Pd2FePt3Co2Ni2 (I4mm, No. 107) | r²SCAN (remark: doubtful: it includes the strain energy of another functional's geometry) | mixing enthalpy with respect to P4mm PdFe2CoNi and P4mm PdPt2CoNi 14.27 meV atom⁻¹